crystal & space group & method & result \\
\hline
HgCuO2 & #92 & r2SCAN+U & conventional cell volume (Z = 4) 225.4 Å³; volume per atom 14.09 Å³ \\
GaNa4I5 & #12 & DFT-r2SCAN & volume of the conventional unit cell (Z = 2) 683.2 Å³ \\
In3Ti5 & #65 & optPBE-vdW & unit cell volume 302.3 Å³; number of atoms in the cell 16; volume per atom 18.90 Å³ \\
InCuI4 & #166 & DFT-PBEsol & volume of the conventional unit cell (hexagonal axes) 600.6 Å³; number of atoms in the cell 18 \\
Nb2CN & #123 & PET-OMAD-S (machine-learned potential) & conventional cell volume (Z = 1) 42.99 Å³; volume per atom 10.75 Å³ \\
HfZrSn2O6 & #123 & MACE-MPA-0 (machine-learned potential) & volume of the unit cell 144.6 Å³; number of formula units Z 1 \\
Pb3Zn & #194 & DFT-r2SCAN & unit cell volume 222.1 Å³; number of atoms in the cell 8 \\
TiAs & Fm-3m & PET-OMat-S (machine-learned potential) & unit-cell volume (8 atoms) 140.1 Å³ \\